First-principles data

Sr3CoSi2O8 (C2/c) by PBE+U -> cell volume 742.6 Å³, number of formula units Z 4
MgCuLiGeTe$_4$ (I-4, no. 82) by DFT (r2SCAN) -> cell volume (16 atoms) 477.3 Å³, volume per atom 29.83 Å³
Cu$_4$Zr$_3$Si$_4$ (Immm, no. 71) by DFT (PBE) -> cell volume 332.4 Å³, number of atoms in the cell 22, volume per atom 15.11 Å³
Al$_2$La$_2$Ge (Cmcm, no. 63) by DFT (r2SCAN) -> cell volume 517.8 Å³, number of atoms in the cell 20
V$_5$Ge (Cmmm, no. 65) by DFT-LDA -> cell volume (Z = 2) 151.8 Å³, volume per atom 12.65 Å³
Al$_8$Ga$_8$Ni$_7$Hf$_6$ (Fm-3m, no. 225) by DFT (PBE) -> cell volume (Z = 4) 1749 Å³
RhMn$_3$Si (P2$_1$3, no. 198) by DFT (r2SCAN) -> cell volume 276.4 Å³, number of atoms in the cell 20
MgZnO2 (P4/mmm) by DFT (PBE) -> cell volume 39.65 Å³, number of atoms in the cell 4
vacancy-ordered double perovskite MnRb$_2$Cl$_6$ (Fm-3m, no. 225) by DFT (PBE) -> cell volume 1043 Å³, number of atoms in the cell 36
In3BP4 (P-43m) by PBEsol+D3(BJ) -> cell volume (Z = 1) 168.1 Å³, volume per atom 21.02 Å³
ZrAu$_3$NaTe$_4$ (P-42m, no. 111) by r2SCAN+SOC -> cell volume (Z = 1) 273.5 Å³
Al$_4$Cu$_3$La$_2$Ge (P-4m2, no. 115) by DFT (r2SCAN) -> cell volume 189.5 Å³, number of formula units Z 1
TaAlPb$_2$O$_6$ (Fm-3m, no. 225) by revPBE -> cell volume 504.8 Å³, number of formula units Z 4
sodium zinc fluoride (NaZnF$_3$) (Pm-3m, no. 221) by DFT (PBEsol) -> cell volume (5 atoms) 63.70 Å³, volume per atom 12.74 Å³
SnZr$_3$O$_8$ (P2, no. 3) by hybrid DFT (HSE06) -> cell volume (12 atoms) 146.9 Å³
ZrIr7N16 (P1) by DFT (r2SCAN) -> cell volume (24 atoms) 226.3 Å³, volume per atom 9.430 Å³
GaAu$_5$Mg$_4$ (P4/mmm, no. 123) by DFT (r2SCAN) -> cell volume 174.2 Å³, number of atoms in the cell 10
orthorhombic iron disilicide by PET-OMAD-S (machine-learned potential) -> cell volume (Z = 16) 584.5 Å³
Cs$_2$PF$_6$ (Fm-3m, no. 225) by SevenNet-0 (machine-learned potential) -> cell volume 1227 Å³, number of formula units Z 4
NaSbCl2F4 (P42/m) by DFT (r2SCAN) -> cell volume (16 atoms) 320.5 Å³
PbCd$_7$ (P4/mmm, no. 123) by PET-OMat-S (machine-learned potential) -> cell volume (8 atoms) 194.8 Å³
HgTiB (P-3m1, no. 164) by DFT (r2SCAN) -> cell volume 84.78 Å³, number of formula units Z 2
Tl2In2IClBr2 (P4mm) by DFT (r2SCAN) -> cell volume 266.5 Å³, number of formula units Z 1
WSiC2 (P63mc) by DFT (PBEsol) -> cell volume 92.23 Å³, number of atoms in the cell 8